{"compound": "Ca₃C₃Se", "space_group": "P1, #1", "system": "at 600 K", "method": "r2SCAN meta-GGA", "ω at 50% κph accumulation (100 nm grains) [cm^-1]": 71, "ω at 90% κph accumulation (100 nm grains) [cm^-1]": 213}
{"compound": "ZrCa₆O₈", "space_group": "Fm3̄m, #225", "system": "at 300 K", "method": "r2SCAN meta-GGA", "ω at 50% κph accumulation (100 nm grains) [cm^-1]": 100, "ω at 90% κph accumulation (100 nm grains) [cm^-1]": 255}
{"compound": "TaOI₂", "space_group": "C2/m, #12", "system": "at 600 K", "method": "r²SCAN+rVV10", "ω at 50% κph accumulation (100 nm grains) [cm^-1]": 75, "ω at 90% κph accumulation (100 nm grains) [cm^-1]": 460}
{"compound": "monoclinic CuF₂", "space_group": "P2₁/c, #14", "system": "at 300 K", "method": "r2SCAN meta-GGA", "ω at 50% κph accumulation (100 nm grains) [cm^-1]": 92, "ω at 90% κph accumulation (100 nm grains) [cm^-1]": 297}
{"compound": "Bi₂SrLi₄", "space_group": "R3̄m, #166", "system": "at 300 K", "method": "r2SCAN meta-GGA", "ω at 50% κph accumulation (100 nm grains) [cm^-1]": 45, "ω at 90% κph accumulation (100 nm grains) [cm^-1]": 78}
{"compound": "NaBS₂O₈", "space_group": "P2/c, #13", "system": "at 300 K", "method": "r2SCAN meta-GGA", "ω at 90% κph accumulation (100 nm grains) [cm^-1]": 646}
{"compound": "Dy₂O₆S", "space_group": "C2/c, #15", "system": "at 300 K", "method": "r2SCAN meta-GGA", "ω at 50% κph accumulation (100 nm grains) [cm^-1]": 90, "ω at 90% κph accumulation (100 nm grains) [cm^-1]": 426}
{"compound": "GeAsS", "space_group": "Pnna", "system": "at 600 K", "method": "r²SCAN+rVV10", "ω at 50% κph accumulation (100 nm grains) [cm^-1]": 46, "ω at 90% κph accumulation (100 nm grains) [cm^-1]": 105}
{"compound": "AlInO₃", "space_group": "R3̄, #148", "system": "at 600 K", "method": "r2SCAN meta-GGA", "ω at 50% κph accumulation (100 nm grains) [cm^-1]": 95, "ω at 90% κph accumulation (100 nm grains) [cm^-1]": 361}
{"compound": "ZrMnTe₃", "space_group": "P2₁/m, #11", "system": "at 600 K", "method": "r²SCAN+rVV10", "ω at 50% κph accumulation (100 nm grains) [cm^-1]": 43, "ω at 90% κph accumulation (100 nm grains) [cm^-1]": 114}
{"compound": "BaSeS₂", "space_group": "P4̄2₁m, #113", "system": "at 600 K", "method": "r²SCAN+rVV10", "ω at 50% κph accumulation (100 nm grains) [cm^-1]": 49, "ω at 90% κph accumulation (100 nm grains) [cm^-1]": 93}
{"compound": "hexagonal CdLiBO₃", "system": "at 600 K", "method": "r2SCAN meta-GGA", "ω at 50% κph accumulation (100 nm grains) [cm^-1]": 62, "ω at 90% κph accumulation (100 nm grains) [cm^-1]": 259}
{"compound": "orthorhombic Ba₂P₂O₇", "system": "at 600 K", "method": "r2SCAN meta-GGA", "ω at 50% κph accumulation (100 nm grains) [cm^-1]": 48, "ω at 90% κph accumulation (100 nm grains) [cm^-1]": 183}
{"compound": "GaLaOSe₂", "space_group": "Pca2₁, #29", "system": "at 300 K", "method": "r2SCAN meta-GGA", "ω at 50% κph accumulation (100 nm grains) [cm^-1]": 58, "ω at 90% κph accumulation (100 nm grains) [cm^-1]": 261}
{"compound": "MnBiCa₂O₆", "space_group": "Cmc2₁, #36", "system": "at 600 K", "method": "r²SCAN+U", "ω at 50% κph accumulation (100 nm grains) [cm^-1]": 49, "ω at 90% κph accumulation (100 nm grains) [cm^-1]": 447}
{"compound": "Cs₂SiSe₄", "space_group": "C2/m, #12", "system": "at 300 K", "method": "r²SCAN+rVV10", "ω at 50% κph accumulation (100 nm grains) [cm^-1]": 26, "ω at 90% κph accumulation (100 nm grains) [cm^-1]": 53}
{"compound": "orthorhombic Ba2SiO4", "space_group": "Pnma", "system": "at 300 K", "method": "r2SCAN meta-GGA", "ω at 50% κph accumulation (100 nm grains) [cm^-1]": 54, "ω at 90% κph accumulation (100 nm grains) [cm^-1]": 255}
{"compound": "Fe₂MgO₅", "space_group": "Cmcm, #63", "system": "at 300 K", "method": "r²SCAN+U", "ω at 50% κph accumulation (100 nm grains) [cm^-1]": 106, "ω at 90% κph accumulation (100 nm grains) [cm^-1]": 296}
{"compound": "La₂N₂S", "space_group": "C2/c, #15", "system": "at 300 K", "method": "r2SCAN meta-GGA", "ω at 50% κph accumulation (100 nm grains) [cm^-1]": 68, "ω at 90% κph accumulation (100 nm grains) [cm^-1]": 296}
{"compound": "Bi4Ti3O12", "space_group": "Pc", "system": "at 300 K", "method": "r2SCAN meta-GGA", "ω at 50% κph accumulation (100 nm grains) [cm^-1]": 59, "ω at 90% κph accumulation (100 nm grains) [cm^-1]": 446}
{"compound": "RuCu₂Ba₃O₉", "space_group": "P3̄m1, #164", "system": "at 300 K", "method": "r2SCAN meta-GGA", "ω at 50% κph accumulation (100 nm grains) [cm^-1]": 75, "ω at 90% κph accumulation (100 nm grains) [cm^-1]": 326}
{"compound": "K2Ca3Si3O10", "space_group": "C2/c", "system": "at 300 K", "method": "r2SCAN meta-GGA", "ω at 50% κph accumulation (100 nm grains) [cm^-1]": 84, "ω at 90% κph accumulation (100 nm grains) [cm^-1]": 451}
{"compound": "Cu₂O₃", "space_group": "Fdd2, #43", "system": "at 300 K", "method": "r2SCAN meta-GGA", "ω at 50% κph accumulation (100 nm grains) [cm^-1]": 110, "ω at 90% κph accumulation (100 nm grains) [cm^-1]": 223}
{"compound": "CsCdP3O9", "space_group": "Pnma", "system": "at 300 K", "method": "r2SCAN meta-GGA", "ω at 50% κph accumulation (100 nm grains) [cm^-1]": 38, "ω at 90% κph accumulation (100 nm grains) [cm^-1]": 335}